First-principles data

Q: What does r2SCAN meta-GGA give for Cu₄MgNiZn₂ (space group P4/mmm, No. 123)?
A: The g(E_F) is 0.37 per eV per atom.

Q: What does r²SCAN+rVV10 give for ordered HgSe₀.₅S₀.₅ (space group I4̄2d, No. 122)?
A: The g(E_F) is 0.005 per eV per atom.

Q: What does r2SCAN meta-GGA give for IrSe₅Y₆ (space group C2/m, No. 12)?
A: The g(E_F) is 0.58 per eV per atom.

Q: What does r2SCAN meta-GGA give for NbRuZn₄ (space group F4̄3m, No. 216)?
A: The g(E_F) is 0.47 per eV per atom.

Q: What does r2SCAN meta-GGA give for BRh₂ (space group Fdd2, No. 43)?
A: The g(E_F) is 0.83 per eV per atom.

Task: estimate the r²SCAN+rVV10 result for As₃Se₄TeY₈ (space group R3̄m, No. 166).
Answer: g(E_F) 0.30 per eV per atom

Task: estimate the r2SCAN meta-GGA result for AsHf₂Ni (space group P2₁/m, No. 11).
Answer: g(E_F) 0.54 per eV per atom

Task: estimate the r²SCAN+U result for Ag₂F₈Fe (space group P3̄m1, No. 164).
Answer: g(E_F) 0.14 per eV per atom

Task: estimate the r2SCAN meta-GGA result for CoGe₂PdY (space group I4̄m2, No. 119).
Answer: g(E_F) 0.37 per eV per atom

Q: What does r2SCAN meta-GGA give for MgPtZn4 (space group F-43m)?
A: The g(E_F) is 0.091 per eV per atom.

Task: estimate the r2SCAN meta-GGA result for NaMo3Se3 (space group P63/m).
Answer: g(E_F) 0.011 per eV per atom

Task: estimate the r2SCAN meta-GGA result for Ag₃Ca₄Pt (space group Pm, No. 6).
Answer: g(E_F) 0.45 per eV per atom

Task: estimate the r2SCAN meta-GGA result for BiGeLa₂Pd₂ (space group P6̄m2, No. 187).
Answer: g(E_F) 0.58 per eV per atom

Q: What does r2SCAN meta-GGA give for Ti2W2C3 (space group C2/m)?
A: The g(E_F) is 0.32 per eV per atom.

Q: What does r2SCAN meta-GGA give for Mg3Ga (space group Pm-3m)?
A: The g(E_F) is 0.37 per eV per atom.

Q: What does r2SCAN meta-GGA give for Fr₅IrO₆ (space group C2/m, No. 12)?
A: The g(E_F) is 0.44 per eV per atom.